{"formula": "CaAl2Si2-type BaMg₂As₂", "xc": "an independent-particle absorption spectrum (r2SCAN, shifted to HSE06's gap)", "computed offset of the absorption edge above Eg [eV]": 0.56, "optical birefringence at 589 nm": 0.095, "index of refraction n for 589 nm light": 3.41}
{"formula": "AgAlTe2", "sg": "I-42d", "xc": "an independent-particle absorption spectrum (r2SCAN+rVV10, shifted to HSE06's gap)", "computed offset of the absorption edge above Eg [eV]": 0.18, "optical birefringence at 589 nm": 0.026, "index of refraction n for 589 nm light": 3.07}
{"formula": "LiLaGaNbN₄", "sg": "P3₁", "xc": "an independent-particle absorption spectrum (r2SCAN, shifted to HSE06's gap)", "computed offset of the absorption edge above Eg [eV]": 0.36, "optical birefringence at 589 nm": 0.009, "index of refraction n for 589 nm light": 2.60}